Calculated properties

| Formula | Space group | Method | Energy above hull [meV/atom] | Density [g/cm³] | Formation energy with spin-orbit coupling [eV/atom] |
|---|---|---|---|---|---|
| orthorhombic Fr2 Po1 Se2 | Cmc2_1, orthorhombic | r2SCAN+rVV10 | 16 | 6.21 | -0.896 |